Compound	Symmetry	Case	Functional	Remark	Result
4H-Ge	P63/mmc	-	r2SCAN + SOC	The undoped crystal's own electrons and holes change the coefficient by 10 μV/K or more up to 10¹⁸ per cm³ at 300 K, up to 10¹⁹ at 600 K and up to 10²⁰ at 900 K, and the second set's often at heavier doping and lower temperature too. Those values, of which some even have their sign reversed, hang on the gap, and on giving electrons and holes the same relaxation time. r2SCAN usually makes a gap too narrow	undoped conductivity over relaxation time (a, 300 K) 0.045 ×10¹⁸ per Ω m s; undoped conductivity over relaxation time (a, 600 K) 0.71 ×10¹⁸ per Ω m s; undoped conductivity over relaxation time (a, 900 K) 2.5 ×10¹⁸ per Ω m s; undoped conductivity over relaxation time (c, 600 K) 0.20 ×10¹⁸ per Ω m s; undoped conductivity over relaxation time (c, 900 K) 1.1 ×10¹⁸ per Ω m s
La6RhAg2C	P21/c	-	DFT (r2SCAN)	-	volume 29.2 Å³/atom
Au7P10I	P-31m	p-type carriers	HSE06 + SOC	-	Seebeck coefficient at 600 K (doping 1e+18 per cm³) 666 μV/K; Seebeck coefficient at 600 K (doping 1e+19 per cm³) 471 μV/K; Seebeck coefficient at 600 K (doping 1e+20 per cm³) 274 μV/K; Seebeck coefficient at 600 K (doping 1e+21 per cm³) 80 μV/K
SrMg2WN4	Pmn21	-	DFT (r2SCAN)	-	rms displacement at 298 K (W, a) 0.057 Å; rms displacement at 298 K (W, b) 0.064 Å; rms displacement at 298 K (W, c) 0.062 Å; rms displacement at 298 K (N, a) 0.080 Å; rms displacement at 298 K (N, b) 0.088 Å; rms displacement at 298 K (N, c) 0.085 Å